{"formula": "tetragonal YCu₂Sb₂O₄Se₂", "sg": "I4/mmm, tetragonal", "xc": "r²SCAN+rVV10", "Y 4d PDOS per atom integrated over occupied states": 1.1, "yttrium 4d band centre (filled states only, Fermi level at zero) [eV]": -5.23, "Cu 3d PDOS per atom integrated over occupied states": 9.7, "copper 3d band centre (filled states only, Fermi level at zero) [eV]": -2.57, "Sb 5s PDOS per atom integrated over occupied states": 1.6, "antimony 5s band centre (filled states only, Fermi level at zero) [eV]": -7.84}
{"formula": "rhombohedral CaMg₂Zn₂Ga₂", "sg": "R3̄m, rhombohedral", "xc": "r2SCAN", "Zn 3d PDOS per atom integrated over occupied states": 10, "zinc 3d band centre (filled states only, Fermi level at zero) [eV]": -7.68, "Ga 4s PDOS per atom integrated over occupied states": 1.6, "gallium 4s band centre (filled states only, Fermi level at zero) [eV]": -6.68, "Ga 4p PDOS per atom integrated over occupied states": 3.8, "gallium 4p band centre (filled states only, Fermi level at zero) [eV]": -2.42}
{"formula": "scheelite LuNbO₄", "xc": "r2SCAN", "Lu 5d PDOS per atom integrated over occupied states": 1.1, "VBM-referenced center of mass of the occupied Lu 5d partial DOS [eV]": -3.05, "Lu 4f PDOS per atom integrated over occupied states": 14, "VBM-referenced center of mass of the occupied Lu 4f partial DOS [eV]": -1.60, "Nb 4d PDOS per atom integrated over occupied states": 2.6, "VBM-referenced center of mass of the occupied Nb 4d partial DOS [eV]": -3.51}
{"formula": "tetragonal YRuRh₂C", "sg": "P4/mmm, tetragonal", "xc": "r2SCAN", "C 2p PDOS per atom integrated over occupied states": 3.1, "carbon 2p band centre (filled states only, Fermi level at zero) [eV]": -5.57}
{"formula": "triclinic C₉H₁₂N₄S", "sg": "P1̄, triclinic", "xc": "r²SCAN+rVV10", "C 2p PDOS per atom integrated over occupied states": 2.7, "VBM-referenced center of mass of the occupied C 2p partial DOS [eV]": -5.55, "H 1s PDOS per atom integrated over occupied states": 0.6, "VBM-referenced center of mass of the occupied H 1s partial DOS [eV]": -6.07, "N 2p PDOS per atom integrated over occupied states": 3.3, "VBM-referenced center of mass of the occupied N 2p partial DOS [eV]": -4.99}
{"formula": "monoclinic Au₂TiTe₃", "sg": "C2/m, monoclinic", "xc": "r²SCAN+rVV10", "Te 5p PDOS per atom integrated over occupied states": 4.4, "VBM-referenced center of mass of the occupied Te 5p partial DOS [eV]": -3.40}
{"formula": "triclinic La₈Fe₂Co", "sg": "P1̄, triclinic", "xc": "r2SCAN", "La 5d PDOS per atom integrated over occupied states": 2.3, "lanthanum 5d band centre (filled states only, Fermi level at zero) [eV]": -1.40, "La 4f PDOS per atom integrated over occupied states": 0.2, "lanthanum 4f band centre (filled states only, Fermi level at zero) [eV]": -1.36, "Fe 3d PDOS per atom integrated over occupied states": 7.0, "iron 3d band centre (filled states only, Fermi level at zero) [eV]": -1.58}
{"formula": "TlBa3US6", "sg": "R-3c", "xc": "r²SCAN+rVV10", "Tl 6s PDOS per atom integrated over occupied states": 1.9, "VBM-referenced center of mass of the occupied Tl 6s partial DOS [eV]": -4.05, "Tl 6p PDOS per atom integrated over occupied states": 1.0, "Ba 5p PDOS per atom integrated over occupied states": 6.0, "VBM-referenced center of mass of the occupied Ba 5p partial DOS [eV]": -12.51, "U 6d PDOS per atom integrated over occupied states": 2.8}
{"formula": "cubic VMnRuZn", "sg": "F4̄3m, cubic", "xc": "r2SCAN", "Zn 3d PDOS per atom integrated over occupied states": 9.9, "zinc 3d band centre (filled states only, Fermi level at zero) [eV]": -7.51}
{"formula": "orthorhombic YBiSn₂O₇", "sg": "Imma, orthorhombic", "xc": "r2SCAN", "Sn 5s PDOS per atom integrated over occupied states": 0.6, "VBM-referenced center of mass of the occupied Sn 5s partial DOS [eV]": -6.41, "Sn 5p PDOS per atom integrated over occupied states": 0.9, "VBM-referenced center of mass of the occupied Sn 5p partial DOS [eV]": -3.90, "O 2p PDOS per atom integrated over occupied states": 5.0, "VBM-referenced center of mass of the occupied O 2p partial DOS [eV]": -2.41}
{"formula": "trigonal Ag₂₅Bi₃O₁₈", "sg": "P3̄, trigonal", "xc": "r2SCAN", "O 2p PDOS per atom integrated over occupied states": 5.0, "VBM-referenced center of mass of the occupied O 2p partial DOS [eV]": -3.39}
{"formula": "rhombohedral IrPd₃Ga₄", "sg": "R3, rhombohedral", "xc": "r2SCAN", "Ga 4p PDOS per atom integrated over occupied states": 2.1, "gallium 4p band centre (filled states only, Fermi level at zero) [eV]": -4.14}
{"formula": "monoclinic UPt₂Si₂", "sg": "C2/m, monoclinic", "xc": "r2SCAN", "Si 3p PDOS per atom integrated over occupied states": 2.8, "silicon 3p band centre (filled states only, Fermi level at zero) [eV]": -4.37}
{"formula": "tetragonal Rh₂CuAl₄", "sg": "P4/mmm, tetragonal", "xc": "r2SCAN", "Rh 4d PDOS per atom integrated over occupied states": 8.6, "rhodium 4d band centre (filled states only, Fermi level at zero) [eV]": -3.16, "Cu 3d PDOS per atom integrated over occupied states": 9.7, "copper 3d band centre (filled states only, Fermi level at zero) [eV]": -3.93, "Al 3p PDOS per atom integrated over occupied states": 2.1, "aluminum 3p band centre (filled states only, Fermi level at zero) [eV]": -4.05}
{"formula": "tetragonal Zr₂Ni₉Cu", "sg": "P4/mmm, tetragonal", "xc": "r2SCAN", "Zr 4d PDOS per atom integrated over occupied states": 3.3, "zirconium 4d band centre (filled states only, Fermi level at zero) [eV]": -3.11, "Ni 3d PDOS per atom integrated over occupied states": 8.9, "nickel 3d band centre (filled states only, Fermi level at zero) [eV]": -1.94, "Cu 3d PDOS per atom integrated over occupied states": 9.8, "copper 3d band centre (filled states only, Fermi level at zero) [eV]": -2.71}
{"formula": "C4H14Cl4HgN2", "sg": "P21/c", "xc": "r²SCAN+rVV10", "N 2p PDOS per atom integrated over occupied states": 3.9, "VBM-referenced center of mass of the occupied N 2p partial DOS [eV]": -7.85, "H 1s PDOS per atom integrated over occupied states": 0.6, "VBM-referenced center of mass of the occupied H 1s partial DOS [eV]": -5.92, "Hg 5d PDOS per atom integrated over occupied states": 10, "VBM-referenced center of mass of the occupied Hg 5d partial DOS [eV]": -5.41}
{"formula": "tetragonal YV₂Co₂", "sg": "I4/mmm, tetragonal", "xc": "r2SCAN", "Y 4d PDOS per atom integrated over occupied states": 2.2, "yttrium 4d band centre (filled states only, Fermi level at zero) [eV]": -2.29, "V 3d PDOS per atom integrated over occupied states": 4.0, "vanadium 3d band centre (filled states only, Fermi level at zero) [eV]": -2.14, "Co 3d PDOS per atom integrated over occupied states": 7.9, "cobalt 3d band centre (filled states only, Fermi level at zero) [eV]": -2.46}
{"formula": "monoclinic La₃Al₂Sn₄", "sg": "C2/m, monoclinic", "xc": "r2SCAN", "La 5d PDOS per atom integrated over occupied states": 2.2, "lanthanum 5d band centre (filled states only, Fermi level at zero) [eV]": -2.15, "La 4f PDOS per atom integrated over occupied states": 0.1, "lanthanum 4f band centre (filled states only, Fermi level at zero) [eV]": -1.56, "Al 3p PDOS per atom integrated over occupied states": 2.0, "aluminum 3p band centre (filled states only, Fermi level at zero) [eV]": -3.78}
{"formula": "orthorhombic K₂O₂", "sg": "Cmce, orthorhombic", "xc": "r2SCAN", "K 3p PDOS per atom integrated over occupied states": 6.0, "VBM-referenced center of mass of the occupied K 3p partial DOS [eV]": -13.31, "O 2p PDOS per atom integrated over occupied states": 4.7, "VBM-referenced center of mass of the occupied O 2p partial DOS [eV]": -2.47}
{"formula": "ScTi5N4", "sg": "C2/m", "xc": "r2SCAN", "Sc 3d PDOS per atom integrated over occupied states": 1.7, "scandium 3d band centre (filled states only, Fermi level at zero) [eV]": -3.89, "Ti 3d PDOS per atom integrated over occupied states": 2.6, "titanium 3d band centre (filled states only, Fermi level at zero) [eV]": -2.42, "N 2p PDOS per atom integrated over occupied states": 4.2, "nitrogen 2p band centre (filled states only, Fermi level at zero) [eV]": -5.13}
{"formula": "monoclinic RuPdSb₆", "sg": "C2/m, monoclinic", "xc": "r²SCAN+rVV10", "Sb 5p PDOS per atom integrated over occupied states": 3.2, "antimony 5p band centre (filled states only, Fermi level at zero) [eV]": -3.20}
{"formula": "tetragonal Ca₂Pt₄Ga₃Sn", "sg": "P4̄m2, tetragonal", "xc": "r2SCAN", "Pt 5d PDOS per atom integrated over occupied states": 9.1, "platinum 5d band centre (filled states only, Fermi level at zero) [eV]": -3.66, "Ga 4s PDOS per atom integrated over occupied states": 1.3, "gallium 4s band centre (filled states only, Fermi level at zero) [eV]": -6.84, "Ga 4p PDOS per atom integrated over occupied states": 2.4, "gallium 4p band centre (filled states only, Fermi level at zero) [eV]": -3.53}
{"formula": "tetragonal MnGeON", "sg": "P4/nmm, tetragonal", "xc": "r²SCAN+rVV10", "O 2p PDOS per atom integrated over occupied states": 4.9, "oxygen 2p band centre (filled states only, Fermi level at zero) [eV]": -4.99, "N 2p PDOS per atom integrated over occupied states": 4.3, "nitrogen 2p band centre (filled states only, Fermi level at zero) [eV]": -4.12}
{"formula": "tetragonal Nb₂Fe₅AlB₂", "sg": "P4/mbm, tetragonal", "xc": "r2SCAN", "B 2p PDOS per atom integrated over occupied states": 2.7, "boron 2p band centre (filled states only, Fermi level at zero) [eV]": -4.27}
{"formula": "hexagonal Nb₂Fe₃Sn", "sg": "P6₃/mmc, hexagonal", "xc": "r2SCAN", "Sn 5p PDOS per atom integrated over occupied states": 3.2, "tin 5p band centre (filled states only, Fermi level at zero) [eV]": -3.81}
{"formula": "La5CoPb3", "sg": "P63/mcm", "xc": "r2SCAN", "La 5d PDOS per atom integrated over occupied states": 2.0, "lanthanum 5d band centre (filled states only, Fermi level at zero) [eV]": -1.58, "La 4f PDOS per atom integrated over occupied states": 0.2, "lanthanum 4f band centre (filled states only, Fermi level at zero) [eV]": -1.10, "Co 3d PDOS per atom integrated over occupied states": 7.9, "cobalt 3d band centre (filled states only, Fermi level at zero) [eV]": -1.77}
{"formula": "Th2CoAu", "sg": "P21/m", "xc": "r2SCAN", "Au 5d PDOS per atom integrated over occupied states": 9.4, "gold 5d band centre (filled states only, Fermi level at zero) [eV]": -5.41}
{"formula": "triclinic C₁₀H₂₃N₂O₂PS₂", "sg": "P1̄, triclinic", "xc": "r²SCAN+rVV10", "O 2p PDOS per atom integrated over occupied states": 4.6, "VBM-referenced center of mass of the occupied O 2p partial DOS [eV]": -4.89, "N 2p PDOS per atom integrated over occupied states": 3.8, "VBM-referenced center of mass of the occupied N 2p partial DOS [eV]": -5.79, "S 3p PDOS per atom integrated over occupied states": 4.5, "VBM-referenced center of mass of the occupied S 3p partial DOS [eV]": -1.30}
{"formula": "triclinic NH₄Zn₄(NH₃)(PO₄)₃", "sg": "P1̄, triclinic", "xc": "r2SCAN", "Zn 3d PDOS per atom integrated over occupied states": 9.9, "VBM-referenced center of mass of the occupied Zn 3d partial DOS [eV]": -3.92, "P 3p PDOS per atom integrated over occupied states": 1.1, "VBM-referenced center of mass of the occupied P 3p partial DOS [eV]": -4.97, "O 2p PDOS per atom integrated over occupied states": 5.2, "VBM-referenced center of mass of the occupied O 2p partial DOS [eV]": -2.82}
{"formula": "orthorhombic TaRuTe₄", "sg": "Pmn2₁, orthorhombic", "xc": "r²SCAN+rVV10", "Te 5p PDOS per atom integrated over occupied states": 4.1, "tellurium 5p band centre (filled states only, Fermi level at zero) [eV]": -3.13}
{"formula": "Ir2Zn3Al8", "sg": "Cmmm", "xc": "r2SCAN", "Ir 5d PDOS per atom integrated over occupied states": 8.3, "iridium 5d band centre (filled states only, Fermi level at zero) [eV]": -3.54, "Zn 3d PDOS per atom integrated over occupied states": 9.9, "zinc 3d band centre (filled states only, Fermi level at zero) [eV]": -7.83, "Al 3p PDOS per atom integrated over occupied states": 2.3, "aluminum 3p band centre (filled states only, Fermi level at zero) [eV]": -3.81}
{"formula": "Sr4Pd3Ge", "sg": "Pmm2", "xc": "r2SCAN", "Pd 4d PDOS per atom integrated over occupied states": 9.6, "palladium 4d band centre (filled states only, Fermi level at zero) [eV]": -2.62, "Ge 4s PDOS per atom integrated over occupied states": 1.7, "germanium 4s band centre (filled states only, Fermi level at zero) [eV]": -8.24, "Ge 4p PDOS per atom integrated over occupied states": 3.7, "germanium 4p band centre (filled states only, Fermi level at zero) [eV]": -1.85}